{"compound": "epsilon-Sn₂Au", "system": "(100) facet, slab thickness = 3.5 Å", "method": "DFT (PBE)", "density of states within about 0.2 eV of the Fermi level [states/eV per atom]": 0.457}
{"compound": "NbVC", "space_group": "P3m1", "method": "DFT (PBEsol)", "density of states within about 0.2 eV of the Fermi level [states/eV per atom]": 0.593, "mean Fermi velocity [10⁵ m/s]": 2.362, "elastic constant C11 [GPa]": 428.7, "elastic constant C12 [GPa]": 145.7, "elastic constant C13 [GPa]": 124.7, "elastic constant C33 [GPa]": 420.4}
{"compound": "trigonal MoWCSi", "space_group": "P3m1", "method": "DFT (PBE)", "density of states within about 0.2 eV of the Fermi level [states/eV per atom]": 0.343, "mean Fermi velocity [10⁵ m/s]": 4.380}
{"compound": "trigonal Al₃Cu₂", "space_group": "P3̄m1", "system": "+1.6% (0001) biaxial strain, out-of-plane dimension fixed", "method": "DFT (PBE)", "density of states within about 0.2 eV of the Fermi level [states/eV per atom]": 0.293, "energy relative to the unstrained cell [meV/atom]": 5.961, "mean in-plane stress, positive in tension [GPa]": 3.756}
{"compound": "B2 RuZr", "space_group": "Pm3̄m", "method": "r2SCAN meta-GGA", "density of states within about 0.2 eV of the Fermi level [states/eV per atom]": 0.267, "mean Fermi velocity [10⁵ m/s]": 7.244}
{"compound": "TaZrMoS₆", "system": "ultrathin sheet", "method": "LDA (VWN)", "density of states within about 0.2 eV of the Fermi level [states/eV per atom]": 0.659, "largest spin moment on one atom [μB]": 0.000}
{"compound": "shandite-type Sn₂Ni₃S₂", "system": "+2.4% uniaxial strain parallel to [0001]", "method": "LDA+SOC", "density of states within about 0.2 eV of the Fermi level [states/eV per atom]": 0.546}
{"compound": "orthorhombic AgIrW₂", "space_group": "Pmm2", "method": "DFT-LDA", "density of states within about 0.2 eV of the Fermi level [states/eV per atom]": 0.656, "mean Fermi velocity [10⁵ m/s]": 3.969}